{"compound": "ordered Hf₁.₅Zr₀.₅Ru", "space_group": "P4/mmm", "method": "r2SCAN", "modulus of rigidity (G) [GPa]": 82.1, "modulus of elasticity [GPa]": 208, "Poisson's coefficient ν": 0.27, "calculated density [g cm⁻³]": 12.3, "bulk modulus (K) [GPa]": 148, "universal elastic anisotropy index": 0.21}
{"compound": "MoIn₂₂ScSe₃₀S₆(31-1) surface", "space_group": "Cm", "method": "r²SCAN+rVV10", "remark": "perhaps lowered by a distortion", "γ_surf [J m⁻²]": 0.6}
{"compound": "AuNiV₄C₂", "space_group": "P-6m2", "method": "r2SCAN", "ħω_p [eV]": 3.42, "rms electron group velocity at EF [×10⁵ m/s]": 2.87, "product of electrical resistivity ρ and carrier mean free path λ [×10⁻¹⁶ Ω m²]": 13.4, "ωp,min [eV]": 3.27, "maximum plasma energy ħω_p [eV]": 3.49, "resistivity × MFP along the best axis [×10⁻¹⁶ Ω m²]": 11.9}
{"compound": "NiGe₃P₄", "space_group": "I-42m", "system": "at 600 K", "method": "r2SCAN", "cubic anharmonic force as a percentage of the harmonic force at classical thermal displacements": 22, "percentage of the inverse lifetime of heat-carrying phonons due to four-phonon collisions": 15, "percentage of lattice thermal conductivity from wave-like tunnelling": 1}
{"compound": "OsNiNa₂O₆", "space_group": "P2₁/c", "method": "r²SCAN+U", "mh* along a [mₑ]": 2.8, "hole eff. mass (b direction) [mₑ]": 2.9, "out-of-plane hole effective mass (⊥ ab) [mₑ]": 4.7}
{"compound": "ZrSc₄", "space_group": "Cmmm", "method": "r2SCAN", "ħω_p [eV]": 1.43, "rms electron group velocity at EF [×10⁵ m/s]": 1.47, "product of electrical resistivity ρ and carrier mean free path λ [×10⁻¹⁶ Ω m²]": 38.7, "ωp,min [eV]": 1.30, "maximum plasma energy ħω_p [eV]": 1.55, "resistivity × MFP along the best axis [×10⁻¹⁶ Ω m²]": 32.5}
{"compound": "SnIn₂PtIr₂Y₃", "space_group": "Amm2", "method": "r2SCAN", "mean net atomic charge of Y from Bader analysis [e]": 1.72, "mean net atomic charge of Ir from Bader analysis [e]": -1.93, "mean net atomic charge of Pt from Bader analysis [e]": -1.63, "mean net atomic charge of In from Bader analysis [e]": 0.13, "mean net atomic charge of Sn from Bader analysis [e]": 0.08}
{"compound": "CuAgSbS₄", "space_group": "Imma", "method": "r2SCAN", "D(EF) [per eV per atom]": 0.11}
{"compound": "Ir₅FeSc₂B₂(111) surface", "space_group": "P4/mbm", "method": "r2SCAN", "γ_surf [J m⁻²]": 2.6}
{"compound": "largely disordered La₃Ir/ZrO₂, interfacial oxygen 2 nm⁻²", "method": "r²SCAN with HSE06 band edges", "remark": "a learned potential made the glass; doubtful", "p-type barrier height [eV]": 4.435}
{"compound": "Ga₆AuAgTi₈", "space_group": "I4/mmm", "method": "r2SCAN", "D(E) averaged from about 0.4 eV below to about 0.4 eV above EF [states/eV per atom]": 0.754}
{"compound": "Al₂GeO₆H₂", "space_group": "C2/c", "method": "r2SCAN", "volume per atom [A^3/atom]": 9}
{"compound": "NbPt", "space_group": "Amm2", "system": "-0.5% uniaxial strain along [001]", "method": "PET-MAD-S 1.6 (machine-learned potential)", "lowest optical-branch frequency at the BZ center (negative for an imaginary mode) [cm⁻¹]": 82.03}
{"compound": "Tm(SeO3)F", "space_group": "P21/c", "system": "at 600 K", "method": "r2SCAN", "κph [W/m-K]": 1.6, "kL (no isotope scattering) [W/m-K]": 1.6, "phonon thermal conductivity κph in grains of size 100 nm [W/m-K]": 1.4, "lattice heat diffusivity [mm²/s]": 0.54, "isochoric heat capacity per unit volume [MJ/(m³ K)]": 2.98, "heat-capacity-weighted phonon–phonon linewidth in per cent of frequency": 4.9}
{"compound": "NiCe₂SiI₂", "space_group": "P3m1", "method": "r²SCAN+rVV10", "net magnetic moment μ [Bohr magnetons per atom]": 0.3}
{"compound": "SrPdPtGe2", "space_group": "P4/nmm", "method": "r2SCAN", "K0 [GPa]": 105}
{"compound": "Sc₂Y", "space_group": "C2/m", "method": "r2SCAN", "K0 [GPa]": 49}
{"compound": "SnS₂", "space_group": "R-3m", "method": "r²SCAN + SOC", "intrinsic Seebeck coefficient along the a axis at 900 K [μV K⁻¹]": -685, "c-axis Seebeck coefficient αc (undoped, T = 900 K) [μV K⁻¹]": 662}
{"compound": "C₂₄H₂₆N₄S₂", "space_group": "P-1", "method": "r²SCAN+rVV10", "formation energy [eV/atom]": 0.0}
{"compound": "KAgO2", "space_group": "C2/m", "method": "HSE06", "calculated density [g cm⁻³]": 4.449, "average nearest-neighbour interatomic distance [Å]": 2.180, "length of lattice vector a [Å]": 7.512, "b-axis lattice constant [Å]": 3.016, "lattice parameter c [Å]": 6.886, "β (conventional cell) [deg]": 121.1}
{"compound": "CH3SiNO", "space_group": "Pnma", "system": "-1% biaxial strain in the (001) plane", "method": "rev-vdW-DF2", "computed Eg^dir [eV]": 5.963}
{"compound": "LaSiBO₅", "space_group": "P3₁21", "method": "r2SCAN", "average Bader volume per La atom [Å3]": 17.9, "average Bader volume per Si atom [Å3]": 2.8, "average Bader volume per B atom [Å3]": 1.1, "average Bader volume per O atom [Å3]": 14.0}
{"compound": "Al₅CuSe₈", "space_group": "C2", "method": "r2SCAN", "remark": "signs depend on the cell's orientation", "nonlinear optical coefficient d16 [pm/V]": 9.66, "nonlinear optical coefficient d23 [pm/V]": -7.70, "nonlinear optical coefficient d22 [pm/V]": 5.47, "nonlinear optical coefficient d14 [pm/V]": 2.91}
{"compound": "NH₄B₃H₈", "space_group": "Cmcm", "method": "r²SCAN+rVV10", "distance between the nearest nitrogen and hydrogen atoms [Å]": 1.02, "distance between the nearest hydrogen and boron atoms [Å]": 1.20}
{"compound": "Os₃ScB₄", "space_group": "Cmcm", "method": "r2SCAN", "modulus of rigidity (G) [GPa]": 186, "modulus of elasticity [GPa]": 465, "Poisson's coefficient ν": 0.25, "calculated density [g cm⁻³]": 12.8, "bulk modulus (K) [GPa]": 307, "universal elastic anisotropy index": 0.11}
{"compound": "MgRuAl4", "space_group": "Pmma", "system": "99Ru Mössbauer spectrum", "method": "r2SCAN", "Ru IS vs. Ru metal [mm/s]": -0.35, "Ru quadrupole coupling constant [mm/s]": 0.33, "main component Vzz of the EFG tensor at Ru [×10²¹ V/m²]": 4.23, "electric field gradient asymmetry η at the ruthenium nucleus": 0.13}
{"compound": "InPb₂LiO₆", "space_group": "R3", "method": "r2SCAN", "In 5p orbital occupancy per atom": 0.7, "mean energy of the filled indium 5p states measured from the valence band edge [eV]": -2.52, "O 2p orbital occupancy per atom": 4.9, "mean energy of the filled oxygen 2p states measured from the valence band edge [eV]": -1.56}
{"compound": "RuWVC", "space_group": "P-6m2", "method": "PBEsol", "lowest optical-branch frequency at the BZ center (negative for an imaginary mode) [cm⁻¹]": 56.26, "phonon-limited in-plane resistivity ρab at 300 K [μΩ-cm]": 29.44, "e-ph resistivity at 300 K (I ∥ c) [μΩ-cm]": 34.99, "λe-ph": 0.648, "electronic mean free path ℓ at 300 K [nm]": 3.374}
{"compound": "HgCaF₅", "space_group": "C2/c", "method": "r2SCAN", "net magnetic moment μ [Bohr magnetons per atom]": 0.0}
{"compound": "GaNbO4", "space_group": "C2/m", "method": "r2SCAN", "powder SHG coefficient [pm/V]": 0.00, "max. d_SHG (all polarizations parallel) [pm/V]": 0.00}
{"compound": "Sc2GeSb2Te7", "space_group": "P-3m1", "system": "-1% biaxial strain in the (0001) plane", "method": "SCAN+rVV10", "strain energy [meV/atom]": 1.658, "half-trace of the in-plane stress tensor (compression negative) [GPa]": -0.811}
{"compound": "HfO₂(111) (Fm-3m)/GeTe(100) (Fm-3m)", "method": "r²SCAN+rVV10", "ideal work of separation (W_sep) [J m⁻²]": 0.33, "d_min (film–substrate) [Å]": 2.00, "interfacial dipole [eV]": -0.30}